Crystal, Case, Theory, Largest long-lived d-shell local moment in the paramagnetic state [Bohr magnetons], Largest unscreened (instantaneous) d-shell local moment [Bohr magnetons]
stannite Ag2CoSnS4, (100)-plane biaxial strain: +1.6%, PBEsol+DMFT, 2.839, 2.878